First-principles data

r²SCAN with HSE06 band edges run on zinc-blende ZnSe (F4̄3m), interstitial Zn, at the chemical potential limit most favorable to the defect (remark: further charges may be stable) finished: formation energy with Fermi level at valence band top (charge +2) = -0.74 eV, formation energy with Fermi level at valence band top (charge +1) = 1.22 eV, formation energy with Fermi level at valence band top (charge 0) = 3.10 eV
r²SCAN with HSE06 band edges run on 4H-ZnS (P6₃mc), Cu incorporated on the Zn sublattice, 2b site (1/3, 2/3, 0.25), under the growth conditions most favorable for the defect (remark: further charges may be stable) finished: formation energy with Fermi level at valence band top (charge +2) = 1.42 eV, formation energy with Fermi level at valence band top (charge 0) = 0.59 eV, formation energy with Fermi level at valence band top (charge -1) = 1.75 eV
r²SCAN+rVV10 with HSE06 band edges run on Zn3TeSe2 (Cc), Se vacancy, site 4a at 0.39 0.42 0.13, in the growth that favours it most (remark: further charges may be stable) finished: formation energy with Fermi level at valence band top (charge +2) = 0.32 eV, formation energy with Fermi level at valence band top (charge +1) = 1.68 eV, formation energy with Fermi level at valence band top (charge 0) = 2.19 eV
r²SCAN+rVV10 with HSE06 band edges run on AgInTeS (Cc), interstitial H, at the chemical potential limit most favorable to the defect (remark: further charges may be stable) finished: formation energy with Fermi level at valence band top (charge +1) = 0.66 eV, formation energy with Fermi level at valence band top (charge -1) = 2.84 eV
r²SCAN+rVV10 with HSE06 band edges run on 1T-ZrS2 (P-3m1), Sc on Zr's site, in the growth that favours it most finished: formation energy with Fermi level at valence band top (charge +1) = 1.69 eV, formation energy with Fermi level at valence band top (charge 0) = 1.31 eV, formation energy with Fermi level at valence band top (charge -1) = 1.33 eV
r²SCAN+rVV10 with HSE06 band edges run on Bi3InS6 (R3m), Bi vacancy, site 3a at 0 0 0, in the growth that favours it most finished: formation energy with Fermi level at valence band top (charge -3) = 3.22 eV
r²SCAN with HSE06 band edges run on CdGa₄As₄S (R3m), Ga vacancy, lattice site 3a (0 0 0.6), growth environment most favourable for its incorporation (remark: further charges may be stable) finished: formation energy with Fermi level at valence band top (charge -2) = 3.17 eV, formation energy with Fermi level at valence band top (charge -3) = 4.14 eV
r²SCAN with HSE06 band edges run on Rb2NaAl6F21 (C2), Mg on Na's site, in the growth that favours it most (remark: further charges may be stable; By its imaginary polar vibration the perfect crystal would distort at 0 K, and these numbers are for the undistorted form) finished: formation energy with Fermi level at valence band top (charge +1) = -6.79 eV
r²SCAN+rVV10 with HSE06 band edges run on Nb₃SBr₇ (P3m1), Te incorporated on the Br sublattice, 3d (0.83, 0.17, 0.73), growth limit minimizing the defect's ΔHf finished: formation energy with Fermi level at valence band top (charge +1) = 0.49 eV, formation energy with Fermi level at valence band top (charge 0) = 0.64 eV, formation energy with Fermi level at valence band top (charge -1) = 1.64 eV
r²SCAN with HSE06 band edges run on BiSb₃O₉ (P2₁/m), Cl incorporated on the O sublattice, Wyckoff 2e, x = 0.11, y = 0.25, z = 0.99, equilibrated with the competing phases the compound would decompose into (remark: further charges may be stable) finished: formation energy with Fermi level at valence band top (charge +1) = -0.42 eV
r²SCAN+rVV10 with HSE06 band edges run on Te3SeO8 (P-1), N on O's site, site 2i at 0.24 0.97 0.43, in the growth that favours it most finished: formation energy with Fermi level at valence band top (charge +3) = 0.58 eV, formation energy with Fermi level at valence band top (charge +2) = 1.59 eV, formation energy with Fermi level at valence band top (charge 0) = 3.97 eV, formation energy with Fermi level at valence band top (charge -1) = 4.83 eV
r²SCAN with HSE06 band edges run on Ag2ZnSnS4 (I-4), Al on Zn's site, in the growth that favours it most finished: formation energy with Fermi level at valence band top (charge +1) = -0.70 eV, formation energy with Fermi level at valence band top (charge 0) = 0.90 eV, formation energy with Fermi level at valence band top (charge -1) = 3.00 eV